Computed values

Cu2PbCs2Br6 [C2/m] | r2SCAN+rVV10 | hole effective mass mh* at 3° to the [10−1] axis 2.4 mₑ | mh* along b 3.5 mₑ | hole mass 24° off the ab-plane normal 7.1 mₑ
ZnCdO2 [I-42d] | r²SCAN | hole effective mass mh* in the (001) plane 1.6 mₑ | hole effective mass along the c axis 1.5 mₑ